Calculated properties

Calculations on LiVMoO4Cl in P21/m with r2SCAN+U yield a V 3d orbital occupancy per atom of 3.4, a mean energy of the filled vanadium 3d states measured from the valence band edge of -1.46 eV, a Mo 4d orbital occupancy per atom of 3.4, a mean energy of the filled molybdenum 4d states measured from the valence band edge of -6.55 eV, an O 2p orbital occupancy per atom of 4.9 and a mean energy of the filled oxygen 2p states measured from the valence band edge of -5.09 eV.
With r2SCAN+rVV10, we obtain for C8H24AsGaSi2 in P-1 a Ga 4s orbital occupancy per atom of 0.9, a mean energy of the filled gallium 4s states measured from the valence band edge of -5.55 eV, a Ga 4p orbital occupancy per atom of 1.6, a Si 3p orbital occupancy per atom of 2.0, a C 2p orbital occupancy per atom of 3.7 and a mean energy of the filled carbon 2p states measured from the valence band edge of -4.17 eV.
Calculations on Ni3Na2Se4 in Fmmm with r²SCAN yield a Ni 3d orbital occupancy per atom of 8.8, a mean energy of the filled nickel 3d states measured from the valence band edge of -1.81 eV, a Se 4p orbital occupancy per atom of 4.7 and a mean energy of the filled selenium 4p states measured from the valence band edge of -3.77 eV.
Calculations on Ca12Al14O33 (C12A7) in I-4 with r²SCAN yield an Al 3p orbital occupancy per atom of 0.7, a mean energy of the filled aluminum 3p states measured from the valence band edge of -4.66 eV, an O 2p orbital occupancy per atom of 5.3 and a mean energy of the filled oxygen 2p states measured from the valence band edge of -3.61 eV.